Computed values

r2SCAN run on SmRh2Si2 (samarium rhodium silicide) in I4/mmm, no. 139 finished: daylight transmission at 10 nm thickness = 32 %, spectral width of the hyperbolic regime = 0.00 eV, mean imaginary part of the interband dielectric function from 800 to 2500 nm = 32
r²SCAN+rVV10 run on GeSbSe4 in C2/m, no. 12 finished: calculated VBM–CBM gap = 0.00 eV
r2SCAN run on La2Ni4Sn3Ge (lanthanum nickel tin germanide) in P-4m2, no. 115 finished: DOS at the Fermi level = 0.65 per eV per atom
PBEsol run on Pt-Ni-Cu-Al compound PtNiCuAl3 in P4mm, no. 99 (remark: without LO-TO splitting) finished: highest optical phonon frequency at Γ = 367 cm⁻¹
r2SCAN run on Cs2TlGaTe4 (cesium thallium gallium telluride) in C2, no. 5 finished: magnetization M = 0.00 μ_B/atom
HSE06 with spin–orbit coupling run on Sn5Se7 in C2/m, electrons finished: Seebeck coefficient at 600 K and a carrier concentration of 1e+21 cm⁻³ = -31 μV K⁻¹
r²SCAN+U+rVV10 run on NiS2O6F2 in P-3, no. 147 finished: net moment μ_net of the free-standing layer = 2 μB per formula unit, layer thickness between outermost atomic planes = 6.20 Å, layer strain upon isolation from the bulk = -0.3 %, d_interlayer (bulk) = 6.68 Å, closest interlayer contact distance = 2.87 Å
r²SCAN+U run on NiCoRhO4 (nickel cobalt rhodium oxide) in P4122, no. 91 finished: electron occupation of the 2p subshell per oxygen atom = 5.0, DOS-weighted average of E − E_F over occupied O 2p states = -4.19 eV
rev-vdW-DF2 run on KRuO3 (potassium ruthenium oxide) in Pm-3m, no. 221 finished: V/N = 11.7 Å³/atom
PBEsol run on Sr2Au2Zn3Si3 (strontium gold zinc silicide) in C2, no. 5 finished: near-Fermi-level density of states (DOS, window half-width ≈ 0.4 eV) = 0.352 states/eV per atom, max. Γ phonon freq. (computed cell) = 272.3 cm⁻¹
r²SCAN with spin–orbit coupling run on SrPdPt2O6 (strontium palladium platinum oxide) in Cmmm, no. 65 (remark: The undoped crystal's own electrons and holes change the coefficient by 10 μV/K or more up to 10¹⁸ per cm³ at 300 K, up to 10²⁰ at 600 K and up to 10²⁰ at 900 K, and the second set's often at heavier doping and lower temperature too. Those values hang on the gap, and on giving electrons and holes the same relaxation time. r2SCAN usually makes a gap too narrow. HSE06 gives these bands a gap of 1.67 eV) finished: undoped conductivity σ divided by scattering time τ at room temperature = 0.0021 ×10¹⁸ per Ω m s, undoped conductivity σ divided by scattering time τ at 600 K = 0.26 ×10¹⁸ per Ω m s, undoped conductivity σ divided by scattering time τ at 900 K = 1.5 ×10¹⁸ per Ω m s
r²SCAN+rVV10 shifted to the HSE06 gap run on Cs2BaPb2S4 in C2/m finished: principal refractive index at 589 nm (axis inclined 43° to c) = 2.48, index of refraction at 15° to the a-axis for a wavelength of 589 nm = 2.64, b-axis refractive index at 589 nm = 2.74
HSE06 run on Y-Rh-Bi compound YRhBi2 in P4/nmm, no. 129 finished: calculated VBM–CBM gap = 0.00 eV
r2SCAN run on Ni21SnB20 (nickel tin boride) in Pm-3m, no. 221 finished: mean Bader atomic volume of nickel = 9.9 Å3, mean Bader atomic volume of tin = 20.9 Å3, mean Bader atomic volume of boron = 6.6 Å3
r2SCAN run on Y-Mg-Fe compound YMgFe in Cmcm, no. 63 finished: intraband plasma frequency = 3.04 eV, Fermi velocity v_F (rms) = 3.59 ×10⁵ m/s, λ × ρ_0 = 22.4 ×10⁻¹⁶ Ω m², lowest free-carrier plasma energy = 1.46 eV, largest principal value of ω_p = 3.93 eV, ρλ product along the best axis = 14.2 ×10⁻¹⁶ Ω m²
r2SCAN run on In11S16 (indium sulfide) in P-4m2, no. 115 finished: V/N = 24.0 Å³/atom
r2SCAN run on CuCaP2O7 in P-1, no. 2 finished: VB1–VB2 splitting in the spin channel of the VBM = 0.00 eV
r²SCAN with spin–orbit coupling run on Cr2Pt9Ga in P4/mmm finished: local orbital moment on Cr for spin quantisation along the c axis = 0.127 μ_B, local orbital moment on Ga for spin quantisation along the c axis = 0.002 μ_B, local orbital moment on Cr for spin quantisation along the a axis = 0.140 μ_B, local orbital moment on Ga for spin quantisation along the a axis = 0.003 μ_B
r2SCAN run on Al4SnO7 (aluminum tin oxide) in Pmn21, no. 31 finished: maximum thickness-shear electromechanical coupling coefficient k² = 5.2 %, largest thin-film piezoelectric coefficient e_31,f = 0.21 C m⁻², maximum thin-film energy harvesting figure of merit = 0.7 GPa
r²SCAN+rVV10 run on CsKPb2Cl6 (cesium potassium lead chloride) in R3, no. 146 finished: V/N = 33.7 Å³/atom
HSE06 run on Cd3HgTe4 (cadmium mercury telluride) in R3m, no. 160, +0.75% uniaxial strain along [1-100] finished: frequency of the lowest Γ-point optical mode (negative values denote imaginary frequencies) = 21.80 cm⁻¹
r2SCAN run on CaAgVO4 (calcium silver vanadium oxide) in Pnma, no. 62, (001)-oriented surface, terminated by a half layer of O over a half layer of O, Ag, V, 2 O, Ca, Ca, 2 O, V, Ag and 2 O finished: shift of the outer O atoms toward the vacuum, relative to the slab midplane = -0.28 Å
r²SCAN+rVV10 run on amorphous LaScO3 (remark: a learned potential made the glass) finished: specific heat capacity in the harmonic approximation at 500 K = 0.496 J g⁻¹ K⁻¹, specific heat capacity in the harmonic approximation at 600 K = 0.508 J g⁻¹ K⁻¹
G0W0 with spin-orbit coupling run on LiSrLaAs2 (lithium strontium lanthanum arsenide) in P63mc, no. 186 finished: calculated VBM–CBM gap = 1.22 eV
r2SCAN run on Mn-Ni-Pt compound Mn6NiPt in P4/mmm, no. 123 finished: formation enthalpy = -0.30 eV atom⁻¹
MACE-MPA-0 (machine-learned potential) run on RuWMoO8 (ruthenium tungsten molybdenum oxide) in Cm, no. 8, -1.5% biaxial strain in the (100) plane finished: energy difference ΔE with respect to the unstrained lattice = 7.497 meV/atom, average in-plane stress (tensile positive) = -5.648 GPa
r2SCAN run on CaVF7 (calcium vanadium fluoride) in P21/m, no. 11 finished: elastic stiffness C11 = 49.5 GPa, elastic stiffness C12 = 37.7 GPa, elastic stiffness C13 = 38.1 GPa, elastic stiffness C22 = 77.0 GPa, elastic stiffness C23 = 56.6 GPa, elastic stiffness C33 = 133 GPa
PET-MAD-S 1.6 (machine-learned potential) run on Nb3VN5 (niobium vanadium nitride) in Cm, no. 8 finished: Voigt–Reuss–Hill shear modulus = 132.6 GPa, polycrystalline Young's modulus (Hill) = 332.3 GPa, max. Γ phonon freq. (computed cell) = 662.6 cm⁻¹, mixing energy relative to Nb4N5 and V4N5 in the I4/m structure = 16.62 meV/atom, polycrystalline Poisson's ratio ν (Hill average) = 0.253, longitudinal sound speed in the polycrystalline material = 7.665 km s⁻¹
r²SCAN+rVV10 with HSE06 band edges run on monolayer GaSe on VS2 (remark: this method failed a lab check: a barrier's change between two contacts, against spectra) finished: Schottky barrier to the conduction band = 2.029 eV, Schottky barrier to the valence band = 0.959 eV
r2SCAN run on Ti-Ru-Pt compound Ti2RuPt in Cmcm, no. 63 finished: lightness in the CIE L*a*b* color space = 77, a* (CIELAB colour) = 2, CIE b* = -1, colour coordinate C* (CIELAB) = 2
r²SCAN+rVV10 with HSE06 band edges run on Cs3Pr2PmS6 (cesium praseodymium promethium sulfide) in C2/m, no. 12, point defect H_i, in the growth that favours it most finished: formation energy for E_F in the middle of the band gap = 1.30 eV
r²SCAN+rVV10 run on RbH2I in Pmmn, no. 59 finished: distance between nearest hydrogen atoms = 0.75 Å, first-neighbor distance r(H–I) = 3.03 Å, first-neighbor distance r(Rb–H) = 3.10 Å